Simulation summary

We ran PBEsol+DMFT at 600 K with a fixed double counting, paramagnetic on ZrTiCr2SnGe in Pmc21 (double counting: fixed, bands: pbesol, kelvin: 600) and found that its DMFT-calculated electronic gap of the paramagnet is 0.0 eV, its long-time local moment from DMFT is 3.19 Bohr magnetons and its instantaneous on-site magnetic moment m_inst (DMFT) is 3.54 Bohr magnetons. We ran r²SCAN+DMFT at 600 K with a fixed double counting, paramagnetic on Fe6AlSn in P-6m2 (double counting: fixed, bands: r2scan, kelvin: 600) and found that its DMFT-calculated electronic gap of the paramagnet is 0.0 eV, its largest PM-state long-lived site magnetic moment along one axis calculated with DMFT is 1.60 Bohr magnetons and its maximum instantaneous local moment along a single axis (DMFT) is 2.24 Bohr magnetons. When Nb3AlC2 in P63/mmc (j: 0.0, double counting: fixed, bands: r2scan, kelvin: 600) is calculated with r²SCAN+DMFT at 600 K with J = 0 eV and a fixed double counting, paramagnetic, the DMFT-calculated electronic gap of the paramagnet is 0.0 eV, the DMFT mass enhancement is 1.06, the Sommerfeld constant per formula unit calculated within DMFT is 3.8 mJ/(mol K²), the largest PM-state long-lived site magnetic moment along one axis calculated with DMFT is 0.05 Bohr magnetons and the maximum instantaneous local moment along a single axis (DMFT) is 1.60 Bohr magnetons. When NiPd11Tl4H3 in P4mm is calculated with r²SCAN+DMFT at 600 K with a fixed double counting, paramagnetic, the DMFT-calculated electronic gap of the paramagnet is 0.0 eV, the maximum instantaneous local moment along a single axis (DMFT) is 1.01 Bohr magnetons and the largest PM-state long-lived site magnetic moment along one axis calculated with DMFT is 0.44 Bohr magnetons. When Ti2Nb3Fe10Sn5 in I4/mmm is calculated with PBEsol+DMFT at 600 K with a fixed double counting, paramagnetic, the DMFT-calculated electronic gap of the paramagnet is 0.0 eV, the DMFT mass enhancement is 2.30, the Sommerfeld constant per formula unit calculated within DMFT is 132.8 mJ/(mol K²), the maximum instantaneous local moment along a single axis (DMFT) is 1.87 Bohr magnetons and the largest PM-state long-lived site magnetic moment along one axis calculated with DMFT is 0.80 Bohr magnetons. We ran r²SCAN+DMFT at 600 K with a fixed double counting, paramagnetic on MnFe2Al3 in P4/mmm (double counting: fixed, bands: r2scan, kelvin: 600) and found that its DMFT-calculated electronic gap of the paramagnet is 0.0 eV and its maximum instantaneous local moment along a single axis (DMFT) is 2.57 Bohr magnetons. When Fe5Si in P-3m1 is calculated with PBEsol+DMFT at 600 K with a fixed double counting, paramagnetic, the DMFT-calculated electronic gap of the paramagnet is 0.0 eV, the maximum instantaneous local moment along a single axis (DMFT) is 2.60 Bohr magnetons and the largest PM-state long-lived site magnetic moment along one axis calculated with DMFT is 2.30 Bohr magnetons. When Hf2W4Co6Si in R-3m (double counting: fixed, bands: r2scan, kelvin: 600) is calculated with r²SCAN+DMFT at 600 K with a fixed double counting, paramagnetic, the DMFT-calculated electronic gap of the paramagnet is 0.0 eV, the DMFT mass enhancement is 1.20, the Sommerfeld constant per formula unit calculated within DMFT is 20.5 mJ/(mol K²), the largest PM-state long-lived site magnetic moment along one axis calculated with DMFT is 0.10 Bohr magnetons and the maximum instantaneous local moment along a single axis (DMFT) is 1.42 Bohr magnetons. When MoFe in R-3m (double counting: fixed, bands: r2scan, kelvin: 600) is calculated with r²SCAN+DMFT at 600 K with a fixed double counting, paramagnetic, the DMFT-calculated electronic gap of the paramagnet is 0.0 eV, the largest PM-state long-lived site magnetic moment along one axis calculated with DMFT is 0.84 Bohr magnetons and the maximum instantaneous local moment along a single axis (DMFT) is 2.01 Bohr magnetons. We ran r²SCAN+DMFT at 600 K, paramagnetic on CrV2O7 in I-4m2 (double counting: following, bands: r2scan, kelvin: 600) and found that its DMFT-calculated electronic gap of the paramagnet is 0.0 eV, its long-time local moment from DMFT is 1.86 Bohr magnetons and its instantaneous on-site magnetic moment m_inst (DMFT) is 2.33 Bohr magnetons. We ran PBEsol+DMFT at 600 K with a fixed double counting, paramagnetic on Sc2VN3 in C2/m (double counting: fixed, bands: pbesol, kelvin: 600) and found that its DMFT-calculated electronic gap of the paramagnet is 0.0 eV, its DMFT mass enhancement is 1.95, its Sommerfeld constant per formula unit calculated within DMFT is 14.2 mJ/(mol K²), its largest PM-state long-lived site magnetic moment along one axis calculated with DMFT is 0.82 Bohr magnetons and its maximum instantaneous local moment along a single axis (DMFT) is 1.89 Bohr magnetons. When Ti3GeN in Cmcm is calculated with PBEsol+DMFT at 600 K with a fixed double counting, paramagnetic, the DMFT-calculated electronic gap of the paramagnet is 0.0 eV, the DMFT mass enhancement is 1.18, the Sommerfeld constant per formula unit calculated within DMFT is 7.2 mJ/(mol K²), the maximum instantaneous local moment along a single axis (DMFT) is 1.59 Bohr magnetons and the largest PM-state long-lived site magnetic moment along one axis calculated with DMFT is 0.11 Bohr magnetons. We ran r²SCAN+DMFT at 600 K with a fixed double counting, paramagnetic on Sc2Ni3Ge4 in Cmce and found that its DMFT-calculated electronic gap of the paramagnet is 0.0 eV, its DMFT mass enhancement is 1.14, its Sommerfeld constant per formula unit calculated within DMFT is 10.7 mJ/(mol K²), its maximum instantaneous local moment along a single axis (DMFT) is 0.99 Bohr magnetons and its largest PM-state long-lived site magnetic moment along one axis calculated with DMFT is 0.05 Bohr magnetons. When Fe7Ni3 in C2/m is calculated with PBEsol+DMFT at 600 K with a fixed double counting, paramagnetic, the DMFT-calculated electronic gap of the paramagnet is 0.0 eV, the maximum instantaneous local moment along a single axis (DMFT) is 2.57 Bohr magnetons and the largest PM-state long-lived site magnetic moment along one axis calculated with DMFT is 2.22 Bohr magnetons. When CrAl3C3 in R3m (double counting: fixed, bands: r2scan, kelvin: 600) is calculated with r²SCAN+DMFT at 600 K with a fixed double counting, paramagnetic, the DMFT-calculated electronic gap of the paramagnet is 0.0 eV, the largest PM-state long-lived site magnetic moment along one axis calculated with DMFT is 1.69 Bohr magnetons and the maximum instantaneous local moment along a single axis (DMFT) is 2.39 Bohr magnetons. We ran PBEsol+DMFT at 600 K with a fixed double counting, paramagnetic on CoNi3Si8 in Pm-3m and found that its DMFT-calculated electronic gap of the paramagnet is 0.0 eV, its DMFT mass enhancement is 1.08, its Sommerfeld constant per formula unit calculated within DMFT is 5.2 mJ/(mol K²), its maximum instantaneous local moment along a single axis (DMFT) is 1.28 Bohr magnetons and its largest PM-state long-lived site magnetic moment along one axis calculated with DMFT is 0.03 Bohr magnetons.